First-principles data

[DFT (PBEsol)] Al₃InN₆Sc₂ (space group P-3m1): Θ_D (elastic) = 833.2 K
[r2SCAN meta-GGA] Ag₄P₁₀Pb (space group R3m): atomic volume = 21.2 Å3/atom
[r2SCAN meta-GGA] Ti3Pd4Sb4 (space group Pm): maximum ρλ over the transport axes = 82.1 ×10⁻¹⁶ Ω m²
[r2SCAN meta-GGA] La3Ni2Rh2Ge4 (space group Immm): real part of the dielectric constant at a wavelength of 633 nm = -0.38, ε_2 at 633 nm = 13
[r2SCAN + SOC] Cd₂PSb₃Sn₂ (space group C2) (remark: The undoped crystal's own electrons and holes change the coefficient by 10 μV/K or more up to 10¹⁸ per cm³ at 300 K, up to 10¹⁹ at 600 K and up to 10²⁰ at 900 K, and the second set's often at heavier doping and lower temperature too. Those values, of which some even have their sign reversed, hang on the gap, and on giving electrons and holes the same relaxation time. r2SCAN usually makes a gap too narrow. HSE06 gives these bands a gap of 0.26 eV): Seebeck coefficient at zero doping and T = 600 K = -70 uV/K, Seebeck coefficient at zero doping and T = 900 K = -76 uV/K
[r2SCAN meta-GGA] Ca4Pd2Pt (space group R-3m): K_0 = 48 GPa
[r2SCAN meta-GGA] Ba₃IrO₇Ti (space group Cmcm) (remark: the magnetic order is undecided): largest atomic magnetic moment = 0.44 μB, volume magnetization μ_0M = 0.07 T, spin polarization ratio at the Fermi energy (absolute value) = 100 %, energy advantage of parallel spin alignment over the best alternative arrangement = 1 meV per magnetic atom
[r2SCAN meta-GGA] 9R-BaIrO₃ (space group R-3m): density of states at the Fermi level with spin-orbit coupling = 0.47 per eV per atom